Calculated properties

According to DFT (r2SCAN), α-BLi3N2 has a modulus of rigidity (G) of 52 GPa and a Young's modulus of elasticity of 126 GPa.